Calculated properties

At the r²SCAN+rVV10 level, Fm-3m MgSe(100) on F-43m GaSb(100) shows a work of separation of 0.37 J m-2, a closest atomic contact across the interface of 2.68 Å and an interface dipole potential step ΔV of -0.76 eV.
According to r²SCAN+rVV10, a (001)-oriented LaSrO surface in C2/m (outermost layer LaO, subsurface Sr, Sr, LaO and LaO) has a surface energy of 0.6 J m-2.
According to r²SCAN+rVV10, FrPt2Se3 in R-3m has an energy above the convex hull of 0.0 meV atom⁻¹, a ρ of 8.23 g/cm³ and a ΔEf with SOC of -0.717 eV per atom.
According to r²SCAN with HSE06 band edges, lithium-site cerium in Ta₃LiO₈ in C2/c (remark: further charges may be stable) has a no-phonon line energy for hole trapping by the defect in charge state +2 of 2.99 eV, a reorganization energy for hole capture by the q = +2 defect of 0.82 eV, a ⟨ħω⟩ (h⁺ capture, initial q = +2) of 77 meV, a Huang–Rhys factor S (lower bound, hole capture, q = +2) of 10.7, a classical hole capture barrier from the configuration coordinate diagram (initial charge +2) of 1.42 eV and a peak emission energy Eem for hole capture at charge +2 (if radiative) of 2.16 eV.
At the r²SCAN+rVV10 with HSE06 band edges level, a gallium-site vacancy in ordered Ga₀.₇₅Al₀.₂₅Sb in P4̄3m (in the growth that favours it most) (remark: further charges may be stable) shows a defect formation enthalpy with the Fermi energy at midgap of 1.85 eV.
According to DFT-PBEsol, CdCaSi in P6₃/mmc (remark: without LO-TO splitting) has a highest Γ-point phonon frequency of 293 1/cm.
At the DFT (r2SCAN) level, Sc4Co2PtZn in R-3m shows a computed energy gap including spin-orbit interaction of 0.00 eV.
According to DFT (r2SCAN), CuRhSrSi₂ in I4̄m2 has a dip position in the reflection spectrum of 470 nm and a minimum reflectance of the dip of 32 %.
According to r²SCAN+DMFT at 600 K with a fixed double counting, Ni₁₂Fe₁₇ in I4̄3m has a magnetic-ion character at the poorer band edge in DMFT, set to 0 if gapless or if a wide band determines the gap of 0.00 % and a DMFT lasting moment m averaged over the Fe sites of 1.94 Bohr magnetons.
At the r²SCAN+rVV10 level, Ag₂SiS₃ in Cmc2₁ shows a computed widest band gap in the vicinity of the Fermi level of 1.622 eV and a computed HOMO-LUMO gap of 1.622 eV.
At the HSE06 + spin-orbit coupling level, BiIrAs in P2₁/c shows an intrinsic Seebeck coefficient along the direction of highest electrical conductivity at 300 K of 260 uV/K, an intrinsic Seebeck coefficient along the direction of highest electrical conductivity at 600 K of 169 uV/K, an intrinsic Seebeck coefficient along the direction of highest electrical conductivity at 900 K of 124 uV/K, a S (undoped, second-best conducting axis, 300 K) of -71 uV/K, a S (undoped, second-best conducting axis, 600 K) of -72 uV/K and a S (undoped, second-best conducting axis, 900 K) of -85 uV/K.
At the r²SCAN+rVV10 level, SrGeTeO₆(0001) (P312) on a BaAl₂O₄(0001) (P6₃22) substrate shows a work of separation of 1.40 J m-2, a closest atomic contact across the interface of 1.90 Å and an interface dipole potential step ΔV of -3.14 eV.